{"compound": "LiMgCr3O7", "space_group": "#11", "method": "PBE+U", "unit cell volume [Å³]": 260.6, "number of atoms in the cell": 24}